With rigid-ion Morse (force field), we obtain for Ge₂O₇SrZr (C2, monoclinic) a VRH shear modulus G of 51.28 GPa, a Young's modulus (Voigt–Reuss–Hill average) of 136.1 GPa, a Poisson's ratio from the Hill-averaged bulk and shear moduli of 0.327, a longitudinal wave velocity of the polycrystalline aggregate of 6.566 km/s, a vt (polycrystal) of 3.328 km/s and a ΘD (elastic) of 458.4 K. With PET-MAD-S 1.6 (machine-learned potential), we obtain for AuCuMg₄Sr₂ (C2/m, monoclinic) (2 + 2 superlattice) a VRH shear modulus G of 18.95 GPa, a Young's modulus (Voigt–Reuss–Hill average) of 48.21 GPa, a Poisson's ratio from the Hill-averaged bulk and shear moduli of 0.272, a longitudinal wave velocity of the polycrystalline aggregate of 3.752 km/s, a vt (polycrystal) of 2.100 km/s and a ΘD (elastic) of 235.7 K. With PBEsol, we obtain for Au₄K₄S₃Se (Pm, monoclinic) a VRH shear modulus G of 4.77 GPa, a Young's modulus (Voigt–Reuss–Hill average) of 12.73 GPa, a highest Γ-point phonon frequency of the simulation cell of 339.1 cm^-1, a KAuS–KAuSe mixing energy (Pnma endmembers as reference) of 0.910 meV per atom, a Poisson's ratio from the Hill-averaged bulk and shear moduli of 0.334 and a longitudinal wave velocity of the polycrystalline aggregate of 1.962 km/s. With PET-OMAD-S+D3(BJ) (machine-learned potential), we obtain for AlCl₆Cs₂Li (Fm3̄m, cubic) a VRH shear modulus G of 16.99 GPa, a Young's modulus (Voigt–Reuss–Hill average) of 42.68 GPa, an elastic stiffness constant C11 of 44.20 GPa, an elastic stiffness constant C12 of 21.56 GPa, an elastic stiffness constant C44 of 22.31 GPa and a Poisson's ratio from the Hill-averaged bulk and shear moduli of 0.256. Calculations on Ba₂GeN₄Si (I4̄, tetragonal) with PET-OMAD-S+D3(BJ) (machine-learned potential) yield a VRH shear modulus G of 54.61 GPa, a Young's modulus (Voigt–Reuss–Hill average) of 143.3 GPa, an elastic stiffness constant C11 of 250.8 GPa, an elastic stiffness constant C12 of 78.18 GPa, an elastic stiffness constant C13 of 101.4 GPa and an elastic stiffness constant C33 of 131.6 GPa. With PET-OMat-S (machine-learned potential), we obtain for Ag₇Cu (R3̄m, rhombohedral) a VRH shear modulus G of 22.11 GPa, a Young's modulus (Voigt–Reuss–Hill average) of 61.32 GPa, an elastic stiffness constant C11 of 130.5 GPa, an elastic stiffness constant C12 of 75.20 GPa, an elastic stiffness constant C13 of 65.58 GPa and an elastic stiffness constant C33 of 137.1 GPa. With PET-OMAD-S (machine-learned potential), we obtain for LiPSr (Cmcm, orthorhombic) a VRH shear modulus G of 35.28 GPa, a Young's modulus (Voigt–Reuss–Hill average) of 83.78 GPa, a highest Γ-point phonon frequency of the simulation cell of 415.5 cm^-1, a Poisson's ratio from the Hill-averaged bulk and shear moduli of 0.188, a longitudinal wave velocity of the polycrystalline aggregate of 5.330 km/s and a vt (polycrystal) of 3.305 km/s. Calculations on MgHgPb2P4 (I-4) with PBEsol yield a VRH shear modulus G of 23.08 GPa, a Young's modulus (Voigt–Reuss–Hill average) of 60.81 GPa, an elastic stiffness constant C11 of 73.72 GPa, an elastic stiffness constant C12 of 47.04 GPa, an elastic stiffness constant C13 of 45.48 GPa and an elastic stiffness constant C33 of 75.58 GPa. Calculations on Au₈Ga₂Mg (C2/m, monoclinic) with PET-OMat-S (machine-learned potential) yield a VRH shear modulus G of 17.22 GPa, a Young's modulus (Voigt–Reuss–Hill average) of 48.89 GPa, a Poisson's ratio from the Hill-averaged bulk and shear moduli of 0.420, a longitudinal wave velocity of the polycrystalline aggregate of 2.900 km/s, a vt (polycrystal) of 1.078 km/s and a ΘD (elastic) of 139.7 K. Calculations on LaLu₂Zn (P4mm, tetragonal) with PET-OMat-S (machine-learned potential) yield a VRH shear modulus G of 22.93 GPa, a Young's modulus (Voigt–Reuss–Hill average) of 58.57 GPa, an elastic stiffness constant C11 of 69.35 GPa, an elastic stiffness constant C12 of 27.59 GPa, an elastic stiffness constant C13 of 35.32 GPa and an elastic stiffness constant C33 of 58.61 GPa. With PBEsol, we obtain for Hg₃Te₅Zn₂ (C2, monoclinic) a VRH shear modulus G of 17.35 GPa, a Young's modulus (Voigt–Reuss–Hill average) of 46.11 GPa, a Poisson's ratio from the Hill-averaged bulk and shear moduli of 0.329, a longitudinal wave velocity of the polycrystalline aggregate of 3.074 km/s, a vt (polycrystal) of 1.553 km/s and a ΘD (elastic) of 163.9 K. With SevenNet-0 (machine-learned potential), we obtain for BaO₃Zn₂ (Immm, orthorhombic) (on the lattice of SrZn2O3) a VRH shear modulus G of 57.60 GPa, a Young's modulus (Voigt–Reuss–Hill average) of 154.4 GPa, a Poisson's ratio from the Hill-averaged bulk and shear moduli of 0.340, a longitudinal wave velocity of the polycrystalline aggregate of 5.888 km/s, a vt (polycrystal) of 2.898 km/s and a ΘD (elastic) of 414.6 K. With PET-OMat-S (machine-learned potential), we obtain for Fe₂Ni₇ (P3̄1m, trigonal) a VRH shear modulus G of 89.92 GPa, a Young's modulus (Voigt–Reuss–Hill average) of 198.2 GPa, a Poisson's ratio from the Hill-averaged bulk and shear moduli of 0.102, a longitudinal wave velocity of the polycrystalline aggregate of 4.801 km/s, a vt (polycrystal) of 3.196 km/s and a ΘD (elastic) of 468.5 K. With SevenNet-l3i5 (machine-learned potential), we obtain for Mo2Co5Ru (Amm2) a VRH shear modulus G of 76.08 GPa, a Young's modulus (Voigt–Reuss–Hill average) of 206.8 GPa, a Poisson's ratio from the Hill-averaged bulk and shear moduli of 0.359, a longitudinal wave velocity of the polycrystalline aggregate of 5.881 km/s, a vt (polycrystal) of 2.758 km/s and a ΘD (elastic) of 401.6 K. With MACE-MPA-0 (machine-learned potential), we obtain for Ge₂MgSc (P4/mmm, tetragonal) a VRH shear modulus G of 25.04 GPa, a Young's modulus (Voigt–Reuss–Hill average) of 67.16 GPa, an elastic stiffness constant C11 of 84.52 GPa, an elastic stiffness constant C12 of 66.78 GPa, an elastic stiffness constant C13 of 49.79 GPa and an elastic stiffness constant C33 of 139.5 GPa. Calculations on MgO₃Si post-perovskite with PBEsol yield a VRH shear modulus G of 122.2 GPa, a Young's modulus (Voigt–Reuss–Hill average) of 307.9 GPa, a Poisson's ratio from the Hill-averaged bulk and shear moduli of 0.260, a longitudinal wave velocity of the polycrystalline aggregate of 9.607 km/s and a vt (polycrystal) of 5.475 km/s. Experimentally, MgO3Si (orthorhombic) has a Poisson's ratio of 0.216 (single crystal, 298 K, Hill average from single-crystal elastic constants, Brillouin scattering). Experimentally, MgO3Si (perovskite, Pnma) has a shear modulus of 184.2 GPa (298 K, Voigt-Reuss-Hill average), a longitudinal speed of sound of 10.94 km/s (298 K, isotropic average) and a transverse speed of sound of 6.69 km/s (298 K). Experimentally, MgO3Si (phase not stated) has a Young's modulus of 90 GPa (ceramic). Calculations on TaCo2B2 (I4/mmm) with SevenNet-l3i5 (machine-learned potential) yield a VRH shear modulus G of 106.8 GPa, a Young's modulus (Voigt–Reuss–Hill average) of 286.0 GPa, an elastic stiffness constant C11 of 404.3 GPa, an elastic stiffness constant C12 of 247.8 GPa, an elastic stiffness constant C13 of 229.7 GPa and an elastic stiffness constant C33 of 433.5 GPa. With PET-OMat-S (machine-learned potential), we obtain for Co₆PtRh (P6̄m2, hexagonal) a VRH shear modulus G of 85.40 GPa, a Young's modulus (Voigt–Reuss–Hill average) of 204.9 GPa, an elastic stiffness constant C11 of 223.4 GPa, an elastic stiffness constant C12 of 65.69 GPa, an elastic stiffness constant C13 of 42.71 GPa and an elastic stiffness constant C33 of 276.9 GPa. Calculations on Au₂CaSr (Fm3̄m, cubic) with PET-MAD-S 1.6 (machine-learned potential) yield a VRH shear modulus G of 21.26 GPa, a Young's modulus (Voigt–Reuss–Hill average) of 55.39 GPa, an elastic stiffness constant C11 of 77.49 GPa, an elastic stiffness constant C12 of 31.46 GPa, an elastic stiffness constant C44 of 20.17 GPa and a Poisson's ratio from the Hill-averaged bulk and shear moduli of 0.303. With PET-OMAD-S (machine-learned potential), we obtain for Cd₄PbS₃Se₂ (C2/m, monoclinic) a VRH shear modulus G of 29.25 GPa, a Young's modulus (Voigt–Reuss–Hill average) of 76.45 GPa, a Poisson's ratio from the Hill-averaged bulk and shear moduli of 0.307, a longitudinal wave velocity of the polycrystalline aggregate of 3.898 km/s, a vt (polycrystal) of 2.058 km/s and a ΘD (elastic) of 244.8 K. Calculations on Al₄Co₃Cu (P2/m, monoclinic) with PET-OMat-S (machine-learned potential) yield a VRH shear modulus G of 76.44 GPa, a Young's modulus (Voigt–Reuss–Hill average) of 195.8 GPa, a Poisson's ratio from the Hill-averaged bulk and shear moduli of 0.281, a longitudinal wave velocity of the polycrystalline aggregate of 6.513 km/s, a vt (polycrystal) of 3.595 km/s and a ΘD (elastic) of 517.8 K. Calculations on CoCrGa (I4mm, tetragonal) with MACE-MPA-0 (machine-learned potential) yield a VRH shear modulus G of 62.23 GPa, a Young's modulus (Voigt–Reuss–Hill average) of 160.4 GPa, an elastic stiffness constant C11 of 244.2 GPa, an elastic stiffness constant C12 of 30.55 GPa, an elastic stiffness constant C13 of 99.61 GPa and an elastic stiffness constant C33 of 189.6 GPa. With PET-MAD-S 1.6 (machine-learned potential), we obtain for Ga₂In₂S₂SeTe (Pm, monoclinic) (remark: doubtful: it relaxed to a cell whose proportions differ from the given one's by over 8%) a VRH shear modulus G of 17.09 GPa, a Young's modulus (Voigt–Reuss–Hill average) of 41.39 GPa, a highest Γ-point phonon frequency of the simulation cell of 355.2 cm^-1, an InGaSSe–InGaSTe mixing energy (Pmn21 endmembers as reference) of 8.106 meV per atom, a Poisson's ratio from the Hill-averaged bulk and shear moduli of 0.211 and a longitudinal wave velocity of the polycrystalline aggregate of 3.076 km/s. With PET-OMat-S (machine-learned potential), we obtain for CaCu₄EuMg₄ (P1̄, triclinic) a VRH shear modulus G of 18.19 GPa, a Young's modulus (Voigt–Reuss–Hill average) of 47.71 GPa, a Poisson's ratio from the Hill-averaged bulk and shear moduli of 0.311, a longitudinal wave velocity of the polycrystalline aggregate of 3.999 km/s, a vt (polycrystal) of 2.094 km/s and a ΘD (elastic) of 249.8 K. Calculations on CNS₂Y₄ (P2/m, monoclinic) with PET-OMat-S (machine-learned potential) yield a VRH shear modulus G of 75.99 GPa, a Young's modulus (Voigt–Reuss–Hill average) of 184.8 GPa, a Poisson's ratio from the Hill-averaged bulk and shear moduli of 0.216, a longitudinal wave velocity of the polycrystalline aggregate of 6.445 km/s, a vt (polycrystal) of 3.879 km/s and a ΘD (elastic) of 484.5 K. Calculations on AlGa₄P₅ (I4̄m2, tetragonal) with PET-OMat-S (machine-learned potential) yield a VRH shear modulus G of 49.06 GPa, a Young's modulus (Voigt–Reuss–Hill average) of 121.2 GPa, an elastic stiffness constant C11 of 150.3 GPa, an elastic stiffness constant C12 of 25.40 GPa, an elastic stiffness constant C13 of 53.33 GPa and an elastic stiffness constant C33 of 122.2 GPa. Calculations on Cl₂Cs₂F₄Hf (C2/m, monoclinic) with r²SCAN yield a VRH shear modulus G of 5.46 GPa, a Young's modulus (Voigt–Reuss–Hill average) of 14.66 GPa, a Poisson's ratio from the Hill-averaged bulk and shear moduli of 0.341, a longitudinal wave velocity of the polycrystalline aggregate of 2.280 km/s and a vt (polycrystal) of 1.119 km/s. With SevenNet-l3i5 (machine-learned potential), we obtain for Co₂Ga₃RuSc₃ (P6̄2m, hexagonal) a VRH shear modulus G of 22.48 GPa, a Young's modulus (Voigt–Reuss–Hill average) of 63.80 GPa, an elastic stiffness constant C11 of 178.8 GPa, an elastic stiffness constant C12 of 147.8 GPa, an elastic stiffness constant C13 of 100.3 GPa and an elastic stiffness constant C33 of 150.9 GPa. Calculations on CMn₂Sb (P6₃/mmc, hexagonal) with SevenNet-0 (machine-learned potential) (remark: doubtful: it relaxed to a cell whose proportions differ from the given one's by over 8%) yield a VRH shear modulus G of 25.26 GPa, a Young's modulus (Voigt–Reuss–Hill average) of 71.38 GPa, an elastic stiffness constant C11 of 214.0 GPa, an elastic stiffness constant C12 of 152.0 GPa, an elastic stiffness constant C13 of 87.11 GPa and an elastic stiffness constant C33 of 176.3 GPa. Calculations on AlGa₂Te₃ (C2/m, monoclinic) with PET-OMat-S+D3(BJ) (machine-learned potential) yield a VRH shear modulus G of 14.51 GPa, a Young's modulus (Voigt–Reuss–Hill average) of 36.25 GPa and a Poisson's ratio from the Hill-averaged bulk and shear moduli of 0.249.